Computed values

Calculations on W2VSe4Te2 [P3m1] with PBEsol+DMFT yield an electronic heat capacity coefficient γ of 26.604 mJ/(mol K²).